We ran r2SCANh, of the electrons alone, at long wavelengths on Na₂Sb₄O₇ [C2/c] and found that its Δn is 0.159 and its refractive index (RI) is 1.897.
We ran HSE06 on interstitial H in KCu2NbSe4 [Ama2] and found that its (+1/-1) thermodynamic transition level above the valence band edge is 1.29 eV and its (+1/-1) thermodynamic transition level below the conduction band edge is 0.93 eV.
When SbS2 [C2/m] is calculated with r2SCAN+rVV10, the energy above the ground-state hull is 27 meV per atom, the cohesion energy is 3.22 eV atom⁻¹, the crystallographic density Dx is 4.42 g/cm3 and the formation enthalpy with spin-orbit coupling is -0.230 eV atom⁻¹.
We ran r2SCAN on Ca₂YZn [P4mm] and found that its lightness (L*) is 82, its CIELAB a* (+ red, − green) is 3, its CIELAB b* (+ yellow, − blue) is 9 and its colour coordinate C* (CIELAB) is 10.
When Sr on K's site in K2Te [Fm-3m] (in the growth that favours it most) is calculated with r2SCAN+rVV10 with HSE06 band edges, the formation energy E_f of the defect with charge +1 for a Fermi level at the top of the valence band is -2.11 eV and the formation energy E_f of the defect with charge 0 for a Fermi level at the top of the valence band is 0.75 eV.
We ran r2SCAN on Sc₂Fe₅SiB₂ [Pbam] and found that its average net Bader charge per Sc atom is 1.49 e, its average net Bader charge per Fe atom is -0.17 e, its average net Bader charge per Si atom is -0.33 e and its average net Bader charge per B atom is -0.89 e.
We ran r2SCAN on La3PtGa10 [Pmmm] and found that its distance between nearest gallium atoms is 2.44 angstrom, its closest Pt–Ga contact distance is 2.56 angstrom and its closest La–Ga contact distance is 3.24 angstrom.
We ran r2SCAN on indium metal [Fddd] and found that its orbital-resolved DOS at EF for In 5s (eV⁻¹ per In atom) is 0.12 and its orbital-resolved DOS at EF for In 5p (eV⁻¹ per In atom) is 0.28.
When Sr₂AuCuP₂ [P6̄m2] is calculated with WC, the DOS within ~0.2 eV of EF is 0.164 states/eV per atom.
We ran r2SCAN on La₆RhIr₂ [C2/c] and found that its g(EF) is 0.75 per eV per atom.
We ran r2SCAN+rVV10 on a sheet of PtSnMoS6 [P312] (2 layers) and found that its energy of cleavage is 0.28 J/m².
We ran r2SCAN on LuCOB [Cm] and found that its effective mass mn* for electrons 7° away from the c axis is 0.44 mₑ, its electron effective mass me* along the b direction is 0.74 mₑ and its CB effective mass me* at 7° from the a* direction is 0.86 mₑ.
We ran r2SCAN on RhSn₂ [I4/mcm] (at 600 K) and found that its phonon frequency below which 50% of the heat is carried for a grain size of 100 nm is 61 cm^-1 and its phonon frequency below which 90% of the heat is carried for a grain size of 100 nm is 135 cm^-1.
When negative charge carriers (e⁻) in reidite (zirconium(IV) silicate) is calculated with r2SCAN + spin-orbit coupling (remark: The electrons are so heavy that they may hop rather than move in bands, which the calculation assumes), the Seebeck coefficient (1e+18 cm⁻³ doping, 300 K) is -803 μV/K, the Seebeck coefficient (1e+19 cm⁻³ doping, 300 K) is -605 μV/K, the Seebeck coefficient (1e+20 cm⁻³ doping, 300 K) is -406 μV/K and the Seebeck coefficient (1e+21 cm⁻³ doping, 300 K) is -207 μV/K.
When a neutral tin-on-germanium antisite defect in GeSi₂C₂Sn [P1] (24-atom cell, from the pure elements) is calculated with PET-OMat-S (machine-learned potential) (remark: doubtful: the cell isn't fully relaxed), the formation energy E_f is 1.66 eV.
We ran HSE06 on K4(SeS)(CO3) [P3m1] and found that its computed minimum vertical gap between the valence and conduction bands is 3.03 eV and its computed fundamental gap including spin–orbit effects is 2.95 eV.
When Na2TiOS2 [P21/c] (at 300 K) is calculated with r2SCAN, the median group velocity of heat-carrying phonons along the direction of highest thermal conductivity is 2.2 km/s and the median relaxation time of heat-carrying phonons along the highest-κ direction is 3.1 ps.
We ran r2SCAN on wurtzite CdS [P63mc] (-1% uniaxial strain along [0001]) and found that its strain energy is 0.491 meV per atom and its uniaxial tensile stress (negative in compression) is -0.622 GPa.
We ran r2SCAN on ScMg₃Rh₄ [R3̄m] and found that its Vzz at the Sc nucleus is 0.02 ×10²¹ V/m².
When rhombohedral NaTmS₂(101̄4) on tetragonal Si₃Ge(110) [diamond structure (100)] is calculated with r2SCAN+rVV10, the work per unit area to separate the interface into two free surfaces is 0.66 J/m², the minimum interfacial distance is 2.20 angstrom and the interface dipole (ID) is -0.71 eV.
When Ag₃Cd₂RuO₆ [C2/m] is calculated with r2SCAN, the magnetic moment per atom is 0.00 μ_B/atom.
We ran r2SCAN on the (131) YGe₃ surface [Cmcm] (terminated by 2 Ge over Ge) and found that its shift of the outer Ge atoms toward the vacuum, relative to the slab midplane is -0.17 angstrom.
We ran r2SCAN on La2Bi4O9 [P21/c] and found that its magnetic moment per atom is 0.00 μ_B/atom.
When LiSrInAs₂ [C2/m] is calculated with r2SCAN+rVV10 shifted to the HSE06 gap, the refractive index in the long-wavelength limit is 3.09, the high-frequency dielectric constant is 9.55, the n(589 nm) is 3.47, the birefringence in the long-wavelength limit is 0.136, the Δn at 589 nm is 0.402 and the photon energy hν at the 1 per micron onset of direct absorption is 1.10 eV.
When OsBe4Si [F-43m] is calculated with r2SCAN, the electron count per formula unit in the interstitial region is 1.48.
When HoRhGe₂ [Immm] is calculated with r2SCAN, the λep is 0.34, the proportion of the total e-ph coupling strength λ carried by the three lowest-lying branches is 19 %, the superconducting critical temperature Tc in the absence of 4f moments is 0.00 K, the superconducting critical temperature Tc in anisotropic theory with 4f magnetism ignored is 0.00 K, the renormalized Sommerfeld coefficient γ0(1 + λep) is 3.0 mJ/(K² mol of formula units) and the electronic density of states N(EF) for both spin directions is 0.24 per eV per atom.
When Y₄Sb₂Te [I4̄2d] is calculated with r2SCAN+rVV10, the ρλ figure of merit along the worst transport axis is 35.6 ×10⁻¹⁶ Ω m² and the spin polarisation of the current is -30 %.
When Ti8FeCo2 [C2/m] is calculated with r2SCAN, the interband ε2 at 3 eV is 23 and the interband ε2 at 5 eV is 8.7.
When Y₃Pd₂Si₃ [Cmcm] is calculated with HSE06 + spin-orbit coupling, the relaxation-time-normalized electrical conductivity of the undoped crystal parallel to the a axis at room temperature is 210 ×10¹⁸ per Ω m s, the relaxation-time-normalized electrical conductivity of the undoped crystal parallel to the a axis at 600 K is 210 ×10¹⁸ per Ω m s, the relaxation-time-normalized electrical conductivity of the undoped crystal parallel to the a axis at 900 K is 210 ×10¹⁸ per Ω m s, the intrinsic σ/τ along b at room temperature is 200 ×10¹⁸ per Ω m s, the intrinsic σ/τ along b at 600 K is 200 ×10¹⁸ per Ω m s and the intrinsic σ/τ along b at 900 K is 200 ×10¹⁸ per Ω m s.
When YCoRhSi2 [I-4m2] is calculated with r2SCAN, the interband ε2 at 0.5 eV is 46, the interband ε2 at 0.75 eV is 45, the interband ε2 at 1 eV is 32, the interband ε2 at 1.25 eV is 23, the interband ε2 at 1.5 eV is 22 and the interband ε2 at 2 eV is 13.
We ran r2SCAN+rVV10 on Rb₄Au₂BiP [Amm2] and found that its per-atom electron population of the occupied Rb(4p) states is 6.0, its barycentre of the filled part of the Rb 4p band referenced to the valence band edge Ev is -12.32 eV, its per-atom electron population of the occupied Au(5d) states is 9.7, its barycentre of the filled part of the Au 5d band referenced to the valence band edge Ev is -3.88 eV, its per-atom electron population of the occupied Bi(6s) states is 1.8 and its barycentre of the filled part of the Bi 6s band referenced to the valence band edge Ev is -10.13 eV.
When TlZnP₃O₉ [Pbcm] is calculated with r2SCAN, the energy above the ground-state hull is 0.0 meV per atom, the cohesion energy is 4.95 eV atom⁻¹, the crystallographic density Dx is 4.22 g/cm3 and the formation enthalpy with spin-orbit coupling is -2.128 eV atom⁻¹.